Computed values

formula, symmetry, theory, net magnetic moment μ [μ_B/atom]
Bi2MgTe4, Cmc21, r2SCAN+rVV10, 0.00